Calculated properties

[DFT-r2SCAN] ZrTiSbAs (space group P-6m2): unscreened plasma energy of free electrons = 2.13 eV, least unscreened plasma energy over polarisations = 1.75 eV, lowest plasmon = 17.96 eV, sunlight absorbed by an opaque piece = 48 %, daylight through a 10 nm film = 27 %, width of hyperbolic range = 0.00 eV
[r2SCAN with HSE06 band edges] beta-bismuth orthoniobate, interstitial hydrogen atom (H_i) (remark: further charges may be stable): transition level above valence band (+1/-1) = 3.20 eV, transition level below conduction band (+1/-1) = 0.65 eV
[r2SCAN+rVV10] CuHg2GaSe4 (space group I-42m): electrons per atom (filled shells, Cu 3d) = 9.8, band centre from the Fermi level (filled shells, Cu 3d) = -1.67 eV, electrons per atom (filled shells, Hg 5d) = 10, band centre from the Fermi level (filled shells, Hg 5d) = -7.05 eV, electrons per atom (filled shells, Ga 4s) = 1.1, band centre from the Fermi level (filled shells, Ga 4s) = -7.90 eV
[DFT-r2SCAN] 6H-perovskite Ba3YRu2O9: elastic constant (C11) = 215 GPa, elastic constant (C12) = 80.4 GPa, elastic constant (C13) = 89.7 GPa, elastic constant (C33) = 225 GPa, elastic constant (C44) = 43.4 GPa
[r2SCAN+rVV10] Ga2GeAt6 (space group R3): energy of formation = -0.28 eV/atom
[DFT-r2SCAN] Ni7B3 (space group P6_3mc), (0001) facet, terminated by 4 Ni over 3 Ni: work function = 4.78 eV
[PET-OMAD-S (machine-learned potential)] Y2VPO8 (space group I-4m2): volume = 12.5 Å³/atom
[HSE03] TaMo3Se4Te4 (space group P1), neutral tellurium-on-selenium antisite (Te_Se) (site 2 of 4), 24-atom cell: density of states within about 0.4 eV of the Fermi level = 0.210 states/eV per atom